{"formula": "HfNi4Si2", "sg": "P42/mnm", "case": "(221) surface, no spin", "xc": "r2SCAN", "surface energy γ [J/m2]": 2.19}
{"formula": "Cs1 Ga1 O2(111) surface", "sg": "Fd3̄m", "xc": "r2SCAN", "remark": "perhaps lowered by a distortion", "surface energy γ [J/m2]": 0.81}
{"formula": "BaAg2P4", "sg": "Fddd", "case": "(113) surface", "xc": "r²SCAN+rVV10", "surface energy γ [J/m2]": 0.78}
{"formula": "Cu2V2O7", "sg": "P-1", "case": "(001) surface, ending in half a plane of Cu over O, 2 O and V", "xc": "r2SCAN", "surface energy γ [J/m2]": 0.64}
{"formula": "Li2 Na2 P2 Sr1(112̄0) surface", "sg": "R3̄m", "case": "film 4.4 angstroms in thickness", "xc": "HSE06", "surface energy γ [J/m2]": 0.57}
{"formula": "B2 C1 Ti2(011̄8) surface", "sg": "R3̄m", "xc": "r2SCAN", "surface energy γ [J/m2]": 3.07}
{"formula": "Hg2 In2 Sr1(103) surface", "sg": "I4/mmm", "xc": "r2SCAN", "surface energy γ [J/m2]": 0.66}
{"formula": "Cd1 Hg1 Te2(011̄8) surface", "sg": "R3m", "xc": "r2SCAN", "surface energy γ [J/m2]": 0.21}
{"formula": "Cu6 Ge1 In1(021) surface", "sg": "Pmm2", "xc": "r²SCAN+rVV10", "surface energy γ [J/m2]": 1.32}
{"formula": "Al5 Cu1 Ir1 Ni3(110) surface", "sg": "P4mm", "case": "film 4.1 angstroms in thickness", "xc": "HISS", "remark": "doubtful: it includes the strain energy of another functional's geometry", "surface energy γ [J/m2]": 1.87}
{"formula": "Cu1 Te8 V4(001) surface", "sg": "F4̄3m", "case": "film 16.1 angstroms in thickness", "xc": "PET-OMat-S (machine-learned potential)", "surface energy γ [J/m2]": 0.30}
{"formula": "Mo1 Nb3(100) surface", "sg": "Pm3̄n", "xc": "r2SCAN", "surface energy γ [J/m2]": 2.49}
{"formula": "Cd2 Rh3 Sn1(100) surface", "sg": "Cmmm", "xc": "r2SCAN", "surface energy γ [J/m2]": 1.43}
{"formula": "Au1 Bi2 In6(110) surface", "sg": "P2/m", "case": "film 7.6 angstroms in thickness", "xc": "r2SCAN", "surface energy γ [J/m2]": 0.34}
{"formula": "Fe6 Ga6 Zr1(011) surface", "sg": "Immm", "xc": "r2SCAN", "surface energy γ [J/m2]": 1.92}
{"formula": "As1 Ge1 P1 Sn1 Zn1(011) surface", "sg": "P1", "xc": "r2SCAN", "remark": "may be polar", "surface energy γ [J/m2]": 0.59}
{"formula": "Nb1 Ti3(010) surface", "sg": "Amm2", "case": "film 9.5 angstroms in thickness", "xc": "MS-PBEl", "remark": "doubtful: it includes the strain energy of another functional's geometry", "surface energy γ [J/m2]": 1.91}
{"formula": "Ca32 N32 Ti7 W1(11̄1) surface", "sg": "P1", "xc": "r2SCAN", "remark": "may be polar", "surface energy γ [J/m2]": 1.04}
{"formula": "Pa3P4", "sg": "I-43d", "case": "(100) surface", "xc": "r2SCAN", "surface energy γ [J/m2]": 1.41}
{"formula": "β-silicon carbide(331) surface", "xc": "r²SCAN+rVV10", "remark": "may be polar", "surface energy γ [J/m2]": 3.96, "experimental value": "SiC (phase not stated): mean surface energy = 2.8 J/m² (ceramic)"}
{"formula": "FePt2Ni", "sg": "I-4m2", "case": "(100) surface, 3.7 Å film", "xc": "LDA", "remark": "doubtful: it includes the strain energy of another functional's geometry", "surface energy γ [J/m2]": 2.49}
{"formula": "Fe1 Ir3(221) surface", "sg": "Pm3̄m", "xc": "r2SCAN", "surface energy γ [J/m2]": 2.58}
{"formula": "Ca1 Cd1 Pt1(101) surface", "sg": "Pnma", "xc": "r2SCAN", "surface energy γ [J/m2]": 0.94}
{"formula": "As1 Fe1 Ge3 Ni3(101̄) surface", "sg": "Pm", "xc": "r2SCAN", "surface energy γ [J/m2]": 1.39}